Simulation summary

Q: What does DFT (r2SCAN) give for Mg$_2$Co$_3$CrS$_8$ (space group R$\bar{3}$m) (at T = 600 K)?
A: The upper cut-off frequency enclosing 50% of the integrated spectral thermal conductivity κ(ω) for 100 nm grains is 89 cm^-1 and the upper cut-off frequency enclosing 90% of the integrated spectral thermal conductivity κ(ω) for 100 nm grains is 236 cm^-1.

Q: What does r²SCAN+U+rVV10 shifted to the HSE06 gap give for Tl$_2$In$_2$CrCl$_6$ (space group C2/m)?
A: The calculated absorption onset relative to the band gap is 0.05 eV, the lowest photon energy with direct absorption coefficient α$_{dir}$ ≥ 10 μm⁻¹ is 3.87 eV, the direct absorption coefficient at 589 nm is 0.00 per μm and the maximum theoretical PV efficiency for a 0.5-micrometer-thick absorber (direct absorption only) is 5.8 %.

Q: What does the study of adsorption in HSE06 (starting from r²SCAN's structures) give for Ti(CO$_3$)$_2$(001) surface (space group P2$_1$/c)?
A: The HSE06 adsorption energy of CO is -0.01 eV.

Q: What does r²SCAN+rVV10 give for 1L-WS$_2$ contacted by Hf (0001)?
A: The unrelaxed W$_{sep}$ is 2.665 J m-2, the interfacial spacing is 1.801 angstrom, the contact work function is 4.570 eV and the vacuum level shift on adding the 2D layer is -0.014 eV.

Q: What does DFT (r2SCAN) give for Cu$_3$Au$_3$Ga (space group P6$_3$/m)?
A: The formation enthalpy is -0.07 eV per atom.

Q: What does DFT (r2SCAN) give for Er$_2$Co$_2$Al (space group Immm)?
A: The C$_{44}$ is 25.3 GPa, the C$_{55}$ is 43.1 GPa and the C$_{66}$ is 39.5 GPa.

Task: estimate the r²SCAN with spin–orbit coupling result for electrons in K2ZnBr4 (space group P21/m).
Answer: (PF/τ)_max (300 K) 2.6 ×10¹⁰ W/(m K² s), (PF/τ)_max (600 K) 7.0 ×10¹⁰ W/(m K² s) and (PF/τ)_max (900 K) 12 ×10¹⁰ W/(m K² s)

Q: What does DFT (r2SCAN) give for Pd3Bi2Sb2 (space group C2/m)?
A: The 400–700 nm absorption cross section per volume of a sphere in water in the small-particle limit is 16 μm²/μm³ and the 700–1350 nm absorption cross section per volume of a sphere in water in the small-particle limit is 3.8 μm²/μm³.

Q: What does DFT (r2SCAN) give for Nb$_2$MnRh$_3$ (space group Cmmm)?
A: The unscreened Drude plasma energy is 4.85 eV, the unscreened plasma energy (minimum over polarisation directions) is 4.29 eV, the energy of the lowest plasmon mode is 22.57 eV, the solar absorptivity of the opaque material is 38 %, the luminous transmittance of a 10 nm thick film is 12 % and the width of the photon-energy range with hyperbolic dispersion is 0.00 eV.

Q: What does revM06 give for low-pressure Mg$_3$BN$_3$?
A: The calculated direct gap E$_g$,dir is 4.285 eV.

Q: What does DFT (r2SCAN) give for BiInTa$_2$O$_8$ (space group P$\bar{1}$)?
A: The average QTAIM atomic volume of Bi is 17.1 Å^3, the average QTAIM atomic volume of In is 11.9 Å^3, the average QTAIM atomic volume of Ta is 9.2 Å^3 and the average QTAIM atomic volume of O is 13.2 Å^3.

Task: estimate the hybrid DFT (HSE06) result for InNbO$_4$ (space group F$\bar{4}$3m).
Answer: calculated direct gap E$_g$,dir 6.007 eV